{"formula": "orthorhombic Mg6Ag5In", "sg": "Immm", "xc": "r²SCAN", "E_hull [meV/atom]": 4, "crystal binding energy relative to isolated atoms [eV/atom]": 2.45, "DOS at EF [per eV per atom]": 0.25, "bare electronic specific heat coefficient γ [mJ/(mol K²)]": 7.1, "mass density [g/cm³]": 5.93}
{"formula": "La6Rh2IrTe3", "sg": "C2/m", "xc": "r2SCAN+rVV10", "E_hull [meV/atom]": 56, "crystal binding energy relative to isolated atoms [eV/atom]": 5.61, "DOS at EF [per eV per atom]": 0.64, "bare electronic specific heat coefficient γ [mJ/(mol K²)]": 18.2, "mass density [g/cm³]": 7.48, "DFT+SOC formation energy [eV/atom]": -1.254}
{"formula": "amorphous In88Al6Si6 oxide", "xc": "r2SCAN+rVV10", "remark": "a learned potential made the glass", "vibrational entropy (300 K) [k_B per atom]": 2.59, "zero-point energy per atom [meV/atom]": 64.4}
{"formula": "hexagonal KAuTe", "sg": "P6_3/mmc", "xc": "GGA-PBEsol", "entropy (298.15 K) [J/(mol K)]": 149.19}
{"formula": "orthorhombic GaAl2", "sg": "Fddd", "xc": "r²SCAN", "E_hull [meV/atom]": 92, "crystal binding energy relative to isolated atoms [eV/atom]": 3.25, "DOS at EF [per eV per atom]": 0.35, "bare electronic specific heat coefficient γ [mJ/(mol K²)]": 2.46, "mass density [g/cm³]": 4.14}
{"formula": "orthorhombic Nb3Fe3Ni3InGa2", "sg": "Imm2", "xc": "PBEsol+DMFT", "Sommerfeld coefficient [mJ/(mol K²)]": 73.01}
{"formula": "MnFeCoSi", "sg": "F-43m", "xc": "r²SCAN", "vibrational entropy at 50 K [J/(mol K)]": 2.0, "vibrational entropy at 100 K [J/(mol K)]": 15.6, "vibrational entropy at 200 K [J/(mol K)]": 54.8, "vibrational entropy at 298 K [J/(mol K)]": 87.2, "vibrational entropy at 600 K [J/(mol K)]": 152.0, "vibrational entropy at 1000 K [J/(mol K)]": 201.6}
{"formula": "tetragonal Pd5AuBi", "sg": "P4/mmm", "xc": "r²SCAN", "E_hull [meV/atom]": 57, "crystal binding energy relative to isolated atoms [eV/atom]": 3.88, "DOS at EF [per eV per atom]": 0.56, "bare electronic specific heat coefficient γ [mJ/(mol K²)]": 9.24, "mass density [g/cm³]": 12.61, "DFT+SOC formation energy [eV/atom]": -0.115}
{"formula": "orthorhombic NiRu2Pt", "sg": "Pmma", "xc": "r²SCAN", "E_hull [meV/atom]": 83, "crystal binding energy relative to isolated atoms [eV/atom]": 5.71, "DOS at EF [per eV per atom]": 0.96, "bare electronic specific heat coefficient γ [mJ/(mol K²)]": 9.00, "mass density [g/cm³]": 14.21, "DFT+SOC formation energy [eV/atom]": 0.018}
{"formula": "cubic ordered Hf3Zr0.5Ti0.5N", "sg": "Fm-3m", "xc": "PBEsol+DMFT", "Sommerfeld coefficient [mJ/(mol K²)]": 12.200}
{"formula": "amorphous 52La2O3–48Al2O3 (mol%)", "xc": "r2SCAN+rVV10", "remark": "a learned potential made the glass", "vibrational entropy (300 K) [k_B per atom]": 2.48, "zero-point energy per atom [meV/atom]": 69.0}
{"formula": "monoclinic Fe2VSe4", "sg": "C2/m", "xc": "r²SCAN", "E_hull [meV/atom]": 79, "crystal binding energy relative to isolated atoms [eV/atom]": 4.00, "DOS at EF [per eV per atom]": 0.28, "bare electronic specific heat coefficient γ [mJ/(mol K²)]": 4.69, "mass density [g/cm³]": 5.53}
{"formula": "tetragonal MgCuCd2Se4", "sg": "I-42m", "xc": "PBEsol+DMFT", "Sommerfeld coefficient [mJ/(mol K²)]": 11.656}
{"formula": "rhombohedral Sc4RuCu2Zn", "sg": "R-3m", "xc": "r²SCAN", "E_hull [meV/atom]": 6, "crystal binding energy relative to isolated atoms [eV/atom]": 4.37, "DOS at EF [per eV per atom]": 0.63, "bare electronic specific heat coefficient γ [mJ/(mol K²)]": 11.92, "mass density [g/cm³]": 5.72}
{"formula": "cubic RuCu", "sg": "Pm-3m", "xc": "PBEsol+DMFT", "Sommerfeld coefficient [mJ/(mol K²)]": 7.314}
{"formula": "amorphous 66.7SiO2–19B2O3–14.3MgO (mol%)", "xc": "r2SCAN+rVV10", "remark": "a learned potential made the glass", "vibrational entropy (300 K) [k_B per atom]": 1.70, "zero-point energy per atom [meV/atom]": 109}